Computed values

With DFT-PBEsol, we obtain for TiVC in P4/nmm a unit cell volume (Z = 2) of 68.21 Å³ and a volume per atom of 11.37 Å³. Calculations on Ca2ThN2 in R-3m with r2SCAN+rVV10 yield a unit cell volume (hexagonal axes, Z = 3) of 314.8 Å³. With r2SCAN+rVV10, we obtain for Sr3Pt2Sb2IF in R3m a unit cell volume (hexagonal axes, Z = 3) of 763.3 Å³. With PET-OMat-S (machine-learned potential), we obtain for TiFeSn in P63/mmc a unit cell volume (Z = 2) of 96.71 Å³ and a volume per atom of 16.12 Å³. With DFT-r2SCAN, we obtain for Hf6AlSn in Pm-3 a unit cell volume (Z = 1) of 168.0 Å³. Calculations on Zr9Co7In14 in Fm-3m with DFT-r2SCAN yield a unit cell volume of 2341 Å³, a number of atoms in the cell of 120 and a volume per atom of 19.51 Å³. With DFT-r2SCAN, we obtain for Pd4Pt4Ga in I4/mmm a unit cell volume of 269.3 Å³, a number of formula units Z of 2 and a volume per atom of 14.96 Å³. With DFT-PBEsol, we obtain for half-Heusler LuPtBi in F-43m a unit cell volume (12 atoms) of 285.1 Å³ and a volume per atom of 23.76 Å³.